Computed values

Task: estimate the PBEsol result for monoclinic AgInSTe [Cc].
Answer: unit-cell volume 448.3 Å³ and number of atoms in the cell 16

Task: estimate the PET-OMat-S (machine-learned potential) result for tetragonal KCu$_{4}$As$_{3}$ (potassium copper arsenide) [P4/mmm].
Answer: unit-cell volume (8 atoms) 154.7 Å³